First-principles data

formula & symmetry & system & method & result \\
\hline
VTaSi & #129 & - & r2SCAN & density of states within about 0.2 eV of the Fermi level 0.703 states/eV per atom; Drude plasma energy (mean over directions) 3.966 eV; Drude plasma energy (in the basal plane) 4.480 eV; Drude plasma energy (along c) 2.654 eV; resistivity times mean free path, ρλ (mean over directions) 12.90 10⁻¹⁶ Ω m²; resistivity times mean free path, ρλ (in the basal plane) 10.74 10⁻¹⁶ Ω m² \\
TiNb5 & #65 & at 7.5 GPa & LDA & density of states within about 0.2 eV of the Fermi level 1.532 states/eV per atom \\
ScCoCuSn & #216 & - & PBEsol & density of states within about 0.2 eV of the Fermi level 0.736 states/eV per atom; mean Fermi velocity 3.304 10⁵ m/s; shear modulus (Hill average) 51.60 GPa; Young's modulus (Hill average) 137.6 GPa; elastic constant C11 176.8 GPa; elastic constant C12 117.5 GPa \\
Cd3SbBr3 & #221 & -3.6% biaxial strain in the (111) plane & HSE06 & density of states within about 0.2 eV of the Fermi level 0.080 states/eV per atom \\
B2 PdCu & - & at 16 GPa & PBEsol & density of states within about 0.2 eV of the Fermi level 0.935 states/eV per atom; mean Fermi velocity 3.267 10⁵ m/s \\
Nb7Mo & #139 & - & PBEsol & density of states within about 0.2 eV of the Fermi level 1.272 states/eV per atom; shear modulus (Hill average) 26.04 GPa; Young's modulus (Hill average) 74.74 GPa; elastic constant C11 225.3 GPa; elastic constant C12 208.1 GPa; elastic constant C13 146.3 GPa \\
Y2Mn3OsSi4 & P-4m2 & - & PBEsol & density of states within about 0.2 eV of the Fermi level 0.386 states/eV per atom; spin polarisation near the Fermi level 0.29 %; shear modulus (Hill average) 84.38 GPa; Young's modulus (Hill average) 214.0 GPa; elastic constant C11 232.7 GPa; elastic constant C12 126.9 GPa \\
HfCu & #51 & - & HSE06 & density of states within about 0.2 eV of the Fermi level 1.070 states/eV per atom; mean Fermi velocity 2.408 10⁵ m/s \\
LaCoAl6 & #123 & - & HSE06 & density of states within about 0.2 eV of the Fermi level 0.284 states/eV per atom \\
Zr2ZnIn & - & (100) film, about 11 Å thick ({110} on the underlying tetragonal axes), with Sn for the outermost In & optPBE-vdW & density of states within about 0.2 eV of the Fermi level 0.894 states/eV per atom \\
HfSnSe4 & #12 & on the lattice of HfSnS4 & HSE06+D3(BJ) & density of states within about 0.2 eV of the Fermi level 0.069 states/eV per atom \\
Ti4GaAlN2 & P-6m2 & - & LDA & density of states within about 0.2 eV of the Fermi level 0.432 states/eV per atom \\
Pd2Te3 & #148 & - & BEEF-vdW & density of states within about 0.2 eV of the Fermi level 0.579 states/eV per atom \\
TiV3In2C2 & #156 & - & r²SCAN+D3(BJ) & density of states within about 0.2 eV of the Fermi level 0.571 states/eV per atom \\
rock-salt cadmium oxide & - & -1.6% biaxial strain in the (001) plane & PBEsol & density of states within about 0.2 eV of the Fermi level 0.154 states/eV per atom; mean Fermi velocity 2.382 10⁵ m/s; energy relative to the unstrained cell 4.973 meV/atom; mean in-plane stress, positive in tension -3.886 GPa \\
Ge4Se5S & #12 & - & HSE06 & density of states within about 0.2 eV of the Fermi level 0.229 states/eV per atom \\